{"formula": "ordered CsI0.25Cl0.75", "sg": "Im-3m", "xc": "DFT-PBEsol", "shear modulus (VRH average) [GPa]": 9.56, "Hill-averaged Young's modulus [GPa]": 23.93, "frequency of the highest optical mode at Γ in the computed cell [1/cm]": 101.4, "excess enthalpy over a mechanical mixture of Pm-3m CsCl and Pm-3m CsI [meV/atom]": 38.89, "Hill-averaged Poisson ratio": 0.252, "longitudinal sound speed in the polycrystalline material [km/s]": 2.600}